Calculated properties

compound  space group  case  method  formation energy of the defect with the Fermi level at mid-gap, under growth conditions that favour it [eV]
rhombohedral Ga7Te10  R32, #155  Ni on the Ga site  the study of a defect (r2SCAN+rVV10, against HSE06's band edges)  0.99
rhombohedral ordered Sn0.2Ge0.8Te0.8Se0.2  R3m, #160  Cu on the Sn site  the study of a defect (r2SCAN, against HSE06's band edges)  0.02